Calculated properties

rhombohedral Ca$_{2}$CdUS$_{6}$ in R3; HSE; computed E$_{gap}$: 2.20 eV
monoclinic Sb$_{4}$O$_{5}$Br$_{2}$ in P2$_{1}$/c, conduction electrons; r2SCAN + SOC; absolute Seebeck coefficient S(T = 900 K) at doping level N = 1e+18 cm⁻³: -673 μV/K; absolute Seebeck coefficient S(T = 900 K) at doping level N = 1e+19 cm⁻³: -476 μV/K; absolute Seebeck coefficient S(T = 900 K) at doping level N = 1e+20 cm⁻³: -285 μV/K; absolute Seebeck coefficient S(T = 900 K) at doping level N = 1e+21 cm⁻³: -127 μV/K